Calculated properties

According to r²SCAN+rVV10, KCdPS4 (I-4) has a net magnetic moment of 0.00 μB/formula unit. According to r2SCAN, Cs2PbHf2O6 (P21) has a total spin moment of 0.00 μB/formula unit. At the r2SCAN level, Ti5Mn4Rh (P4/mmm) shows a net magnetic moment of 0.00 μB/formula unit. At the r2SCAN level, Ba3Ca2(BO3)3Cl (C2221) shows a magnetic moment of 0.00 μB/formula unit. At the EV93 level, Ca4MnCoTa2O12 (P-1) (remark: another spin order may be lower) shows a total spin moment of 6.28 μB/formula unit. At the r²SCAN+U level, Mg3Ni2Mn3O8 (C222) (remark: the magnetic order is undecided) shows a magnetic moment of 0.00 μB/formula unit. According to r2SCAN, TKP (Pnma) has a total magnetic moment of 0.00 μB per formula unit. At the PBE level, Ta2CN2 (Cmcm) shows a magnetic moment of 0.00 μB per formula unit. At the r2SCAN level, Eu5Ru2O12 (C2/m) shows a total spin moment of 0.00 μB/formula unit. At the r²SCAN+U level, Rb3UF7 (Cm) shows a total spin moment of 2.00 μB per formula unit. At the r²SCAN+rVV10 level, KZr2Te6 (Immm) shows a net magnetic moment of 0.00 μB/formula unit. At the r²SCAN+rVV10 level, Pb5Po2S3 (R-3m) shows a net magnetisation per formula unit of 0.00 μ_B. According to r2SCAN, CsNaThF6 (P-3) has a net magnetisation per formula unit of 0.00 μ_B. According to r2SCAN, ZrNiB4 (Cmmm) has a total spin moment of 0.00 μB/formula unit. At the WC level, vanadium(IV) oxide(R) shows a total magnetic moment per formula unit of 1.00 μB. At the r2SCAN level, ScNiSi3 (Cmmm) shows a net moment of 0.00 μB/formula unit.